Calculated properties

1. GaAl₄N₂P₃ (space group I4̄m2, tetragonal), +1.6% (001) biaxial strain: PBEsol (remark: without LO-TO splitting) highest-frequency Γ mode without LO–TO splitting 563 1/cm